Formula, Symmetry, Method, Static dielectric constant
tetragonal Mg4CdS4Se, I-4m2, r2SCAN meta-GGA, 6.8
hexagonal Nb3AlO6, P6_322, HSE06 hybrid DFT, 13.1